According to r2SCAN+rVV10, a (001)-oriented surface of Tb₆IrBr₁₀ (terbium iridium bromide) [P1̄, no. 2] (Br-terminated, with Br and Br beneath) has a displacement of surface bromine atoms away from the middle of the slab of -0.03 Å.

According to r2SCAN meta-GGA, a (101̄)-oriented surface of CaAg₂IrF₈ (calcium silver iridium fluoride) [P2/m, no. 10] (terminated by 2 F, with F beneath) has a displacement of surface fluorine atoms away from the middle of the slab of 0.09 Å.

According to r2SCAN meta-GGA, the (111) surface of Nb2Co21B6 [Fm-3m] (ending in 3 Co over 3 Co and 3 B) has a displacement of surface cobalt atoms away from the middle of the slab of -0.01 Å.

At the r2SCAN+rVV10 level, the (210) surface of pyrite-type MgTe2 [Pa-3] (ending in half a plane of Te over half a plane of Mg, half a plane of Te and Te) shows a displacement of surface tellurium atoms away from the middle of the slab of 0.00 Å.